SevenNet-0 (machine-learned potential) predicts that Cr4Fe2AlGa (Pmmm) (1 + 1 superlattice) has a ΔHf of -0.15 eV/atom.
r2SCAN meta-GGA gives MoSi2-type CuHf2 (I4/mmm, no. 139) a bulk modulus K of 127 GPa.
RPA+ on HSE06's orbitals gives the nitrogen–vacancy pair moving on the oxygen sublattice in SnO (stannous oxide) (tetragonal, +1 charge state) (remark: this method missed its lab check) a migration barrier in the (0 0 1) plane of 1.12 eV.
r2SCAN+rVV10 predicts that molybdenum disilicide (001) on top of ScNiBi (100) (remark: this method failed a lab check: work of separation) has a work of separation W_sep of 2.67 J m⁻².
GGA-PBEsol predicts that Cd2Sn3O8 (C2/m) has a wavenumber of the lowest-lying optical phonon at the Brillouin zone centre (negative if imaginary) of 87.99 cm-1.
r2SCAN+rVV10 predicts that SmB7O16H8 (P-1, no. 2) has a bulk modulus K of 41 GPa.
r2SCAN meta-GGA gives platinum nickel silicide (PtNiSi) (P3m1, no. 156) (ε_[1-100] = +3.6%, uniaxial) an average Poisson strain of -1.423 %.
r2SCAN meta-GGA gives LaRhIrO6 (P-31c) (at 300 K) a phonon frequency at 50% of cumulative κ_lat (grain size 100 nm) of 71 cm-1 and a phonon frequency at 90% of cumulative κ_lat (grain size 100 nm) of 213 cm-1.